Simulation summary

Al<sub>2</sub>As<sub>3</sub>Ga<sub>8</sub>N<sub>4</sub>P<sub>3</sub> in Pm; GGA-PBEsol; conventional cell volume 342.7 Å³; number of formula units Z 1
GaNaO<sub>2</sub> in I-42d; GGA-PBEsol; volume of the conventional unit cell (Z = 4) 207.2 Å³
CaGa<sub>2</sub>I<sub>6</sub> in R-3; r2SCAN+rVV10; unit cell volume (hexagonal axes) 1089 Å³; number of atoms in the cell 27; volume per atom 40.33 Å³
LiNbO<sub>7</sub>Se<sub>2</sub> in Cmcm; PBE+D3(BJ); unit-cell volume 590.8 Å³; number of formula units Z 4